Simulation summary

[HSE06] Cu12Sb4S13 (space group I-43m): maximum absolute site-projected moment within Cu spheres = 0.14 μB
[r2SCAN] cubic ZrP2O7 (space group Pa-3): energy above the convex hull = 18 meV/atom, energy of cohesion = 6.08 eV atom⁻¹, D_calc = 2.90 g cm⁻³; vs lab value: density 3.135 g/cm³ (cubic)
[r2SCAN] TaNiIr (space group P63/mmc): L* (CIELAB colour) = 73, CIELAB a* = 3, CIELAB b* = -9, C* = 9
[r²SCAN with spin–orbit coupling] Ag2MgGeS4 (space group Pmn21), holes: (S²σ/τ)_max at room temperature = 11 ×10¹⁰ W/(m K² s), (S²σ/τ)_max at T = 600 K = 25 ×10¹⁰ W/(m K² s), (S²σ/τ)_max at T = 900 K = 33 ×10¹⁰ W/(m K² s)
[PBEsol] CaLaAlSi (space group Amm2): cell volume per atom = 26 Å³ per atom
[HSE06] Lu3CuO6 (space group P-1): optical permittivity ε_opt = 4.72, n = 2.17, optical anisotropy Δn = 0.408, sub-bandgap reflectance = 0.137, electronic polarizability = 16.1 Å³ per formula unit
[r2SCAN] CaLaMgSn (space group F-43m): g(E_F) = 0.84 per eV per atom
[r²SCAN+rVV10] zinc-blende HgTe: mean vibrational wavenumber of the Hg sublattice = 58 cm⁻¹, mean vibrational wavenumber of the Te sublattice = 109 cm⁻¹
[r²SCAN+rVV10] RbGdSe2 (space group R-3m), temperature: 300 K: Λ_median of heat-carrying phonons = 18 nm, median speed of heat-carrying phonons = 1.7 km s⁻¹, median lifetime of the phonons responsible for heat conduction = 10 ps
[r²SCAN+U] MnZrSnO6 (space group P42nm): bulk/shear modulus ratio = 2.08, v_l = 7.78 km s⁻¹, sound velocity v_T (shear mode) = 4.21 km s⁻¹, average speed of sound = 4.70 km s⁻¹, Debye temp. = 622 K, minimum lattice thermal conductivity = 1.8 W/(m·K)
[PBEsol] Fe2Zr3Si4, (010) thin film, thickness ≈ 8 Å, indices referred to the ordered cell, Cu substituted for the outermost Fe: electron work function = 4.5 eV
[r²SCAN and r²SCAN+rVV10] AlPSe3S (space group P1) (remark: signs depend on the cell's orientation): 42 component of the linear electro-optic tensor r = -1.37 pm/V, 13 component of the linear electro-optic tensor r = 1.30 pm/V, 31 component of the linear electro-optic tensor r = 1.20 pm/V, 23 component of the linear electro-optic tensor r = -1.04 pm/V, 53 component of the linear electro-optic tensor r = 0.96 pm/V, 12 component of the linear electro-optic tensor r = -0.81 pm/V
[r²SCAN+rVV10] La4ZrP5 (space group I4): L* (CIELAB colour) = 67, CIELAB a* = 0.00, CIELAB b* = 0.00, C* = 0.00
[r2SCAN] CrMg3 (space group I4/mmm): D_calc = 2.510 g cm⁻³, average nearest-neighbor distance ⟨d_NN⟩ = 3.042 Å, unit-cell edge length a = 4.431 Å, lattice constant c = 16.84 Å, average distance from the Mg site to its 12 nearest neighbors = 3.081 Å
[HSE06 with spin–orbit coupling] Te (space group R-3), p-type carriers: (S²σ/τ)_max at room temperature = 54 ×10¹⁰ W/(m K² s), (S²σ/τ)_max at T = 600 K = 120 ×10¹⁰ W/(m K² s), (S²σ/τ)_max at T = 900 K = 150 ×10¹⁰ W/(m K² s)
[r²SCAN+U] CuGeTeO6 (space group C2/c): maximum spin moment within an atomic sphere = 0.77 μB, average spin splitting in the highest 1 eV of occupied states = 0.034 eV, mean spin-splitting energy over the first 1 eV of the unoccupied bands = 0.070 eV, altermagnetic stabilisation energy, min E_other − min E_AM = -0.1 meV per magnetic atom
[r2SCAN] Nb2RhGa (space group Pmmm): reflectance at 450 nm = 57 %, reflectance at 550 nm = 55 %, reflectance at 633 nm = 58 %, reflectance at 650 nm = 58 %
[r2SCAN] Ta2Nb2Mn (space group I4/mmm), scandium dopant on a tantalum site (ScTa), site fraction 1/10: electronic density of states near the Fermi level (within about 0.4 eV) = 0.935 states/eV per atom
[r2SCAN] Sc4Pt3Sn (space group R-3m): total DOS at the Fermi energy calculated with SOC = 0.55 per eV per atom
[r²SCAN+U] KNi2(SeO4)2(OH)·H2O (space group Cm): energy above the convex hull = 0.0 meV/atom, D_calc = 3.92 g cm⁻³
[r2SCAN] Ni2PtCu5 (space group I4/mmm): Weiss constant θ = 58 K
[r²SCAN+rVV10] CdCl2·2H2O (space group C2/m): effective mass of electrons at an angle of 29° to the normal of the ab plane = 0.35 m₀, electron effective mass along an axis tilted 3 degrees from [10−1] = 0.40 m₀, electron effective mass along [010] = 0.48 m₀
[r²SCAN+U] CsBaNpO4 (space group I4mm): shortest Np–O distance = 2.00 Å, shortest Ba–O distance = 2.81 Å, shortest Cs–O distance = 2.81 Å
[r2SCAN] Co3Ir5 (space group C2/c): D_calc = 17.97 g cm⁻³, energy of cohesion = 6.18 eV atom⁻¹, N(E_F) = 0.89 per eV per atom